Simulation summary

compound  space group  case  functional  total (electronic + ionic) dielectric constant
γ-tin difluoride  -  +1% biaxial strain in the (001) plane  PBEsol  17
Sr4SeS3  Pm-3m  -  PBEsol  12
hexagonal Zr$_{3}$O$_{4}$F$_{4}$  No. 174  -  r²SCAN  36
half-Heusler SnPtZr  -  -  PBE  22